Calculated properties

compound, space group, theory, remark, energy relative to the Imm2 ordering [meV/atom]
MgZnHgTe3, C222, LDA, doubtful: it includes the strain energy of another functional's geometry, -0.657